Computed values

Formula	Space group	Theory	Result
AuClCsRb	R3m	r2SCAN	volume of the unit cell (hexagonal axes, 12 atoms) 505.7 Å³
Cu2In2Sr	I4/mmm	PET-OMat-S (machine-learned potential)	volume of the unit cell (10 atoms) 225.6 Å³
B4Ir4Sm	P42/n	r2SCAN	volume of the unit cell 231.1 Å³; number of atoms in the cell 18
Au2Sb	Fm-3m	MACE-MPA-0 (machine-learned potential)	volume of the unit cell 282.4 Å³; number of atoms in the cell 12
Cu8Ir	I4/mmm	PBEsol	volume of the unit cell (18 atoms) 210.3 Å³
AgCl5Li4	I4/mmm	PBEsol	volume of the unit cell 356.1 Å³; number of formula units Z 2
C2HfMoV	R3m	PET-OMAD-S (machine-learned potential)	volume of the unit cell (hexagonal axes) 176.6 Å³; number of atoms in the cell 15
ZrTiPd2Cu2In2	P-4m2	SG4	volume of the unit cell 129.1 Å³; number of formula units Z 1; volume per atom 16.13 Å³
ordered Ge2.5Si1.5C	R3m	PET-MAD-S 1.6 (machine-learned potential)	volume of the unit cell (hexagonal axes, 30 atoms) 520.1 Å³
AgSc6Zr2	P-62m	PBEsol	volume of the unit cell (Z = 1) 200.0 Å³
AuMnPd2	Fm-3m	r2SCAN	volume of the unit cell (Z = 4) 254.9 Å³; volume per atom 15.93 Å³
AgAlTe2	R-3m	PBE	volume of the unit cell (hexagonal axes) 300.7 Å³; number of atoms in the cell 12